DFT results

optB86b-vdW predicts that La5Ge3 [P6_3/mcm, no. 193] has a unit cell volume (Z = 2) of 474.4 Å³ and a volume per atom of 29.65 Å³.